Simulation summary

orthorhombic Ba2MoO5 (#33) by r²SCAN -> 1D u_rms(Ba) at 298 K 0.095 Å, 1D u_rms(Mo) at 298 K 0.074 Å, 1D u_rms(O) at 298 K 0.107 Å
rhombohedral RbLuO2 (#166) by r²SCAN -> 1D u_rms(Rb) at 298 K 0.100 Å, 1D u_rms(Lu) at 298 K 0.065 Å, 1D u_rms(O) at 298 K 0.078 Å
orthorhombic MnFeF5·2H2O (#74) by r2SCAN+U -> 1D u_rms(Mn) at 298 K 0.100 Å, 1D u_rms(Fe) at 298 K 0.085 Å, 1D u_rms(O) at 298 K 0.166 Å, 1D u_rms(H) at 298 K 0.198 Å, 1D u_rms(F) at 298 K 0.128 Å
trigonal Ba6N3HCl2 (#164) by r2SCAN+rVV10 -> 1D u_rms(Ba) at 298 K 0.109 Å, 1D u_rms(N) at 298 K 0.140 Å, 1D u_rms(H) at 298 K 0.192 Å, 1D u_rms(Cl) at 298 K 0.128 Å
monoclinic InF2 (#15) by r²SCAN -> 1D u_rms(In) at 298 K 0.127 Å, 1D u_rms(F) at 298 K 0.144 Å
stannite Cu2CdGeSe4 by r²SCAN -> 1D u_rms(Cu) at 298 K 0.137 Å, 1D u_rms(Cd) at 298 K 0.130 Å, 1D u_rms(Ge) at 298 K 0.095 Å, 1D u_rms(Se) at 298 K 0.104 Å
monoclinic Sn3F8 (#14) by r2SCAN+rVV10 -> 1D u_rms(Sn) at 298 K 0.112 Å, 1D u_rms(F) at 298 K 0.139 Å
trigonal SrCa2N2 (#164) by r²SCAN -> 1D u_rms(Sr) at 298 K 0.125 Å, 1D u_rms(Ca) at 298 K 0.100 Å, 1D u_rms(N) at 298 K 0.107 Å
orthorhombic ordered CdTe0.75S0.25 (#31) by r2SCAN+rVV10 -> 1D u_rms(Cd) at 298 K 0.154 Å, 1D u_rms(Te) at 298 K 0.134 Å, 1D u_rms(S) at 298 K 0.129 Å
trigonal Fe3B7O13Cl boracite by r2SCAN+U -> 1D u_rms(Fe) at 298 K 0.077 Å, 1D u_rms(B) at 298 K 0.062 Å, 1D u_rms(O) at 298 K 0.066 Å, 1D u_rms(Cl) at 298 K 0.101 Å
trigonal MgZn2N2 (#164) by r²SCAN -> 1D u_rms(Mg) at 298 K 0.100 Å, 1D u_rms(Zn) at 298 K 0.092 Å, 1D u_rms(N) at 298 K 0.083 Å
Na4UO5 (I4/m) by r²SCAN -> 1D u_rms(Na) at 298 K 0.111 Å, 1D u_rms(U) at 298 K 0.068 Å, 1D u_rms(O) at 298 K 0.091 Å